DFT results

Crystal; Space group; Method; Result
Hg1 P2; #194; HSE06 with spin-orbit coupling; "minimum direct gap minus fundamental gap from HSE06 with spin-orbit coupling 0.20 eV; HSE06 energy gap without minus with spin-orbit interaction 0.13 eV"
NdMoBO6; P21/c; r²SCAN; "dimensionless Fröhlich hole–phonon coupling constant 6.84; average longitudinal optical (LO) phonon energy 52 meV"
Bi2 La1 Rb3 S6; #12; r2SCAN+rVV10; "average QTAIM charge of Rb 0.80 e; average QTAIM charge of La 1.92 e; average QTAIM charge of Bi 1.38 e; average QTAIM charge of S -1.18 e"
CaY2Mg5; I4/mmm; r²SCAN; "antiferromagnetic transition temperature 68 K; mean-field transition temperature T_MF 100 K; T_CW 93 K; magnon energy bandwidth 222 meV"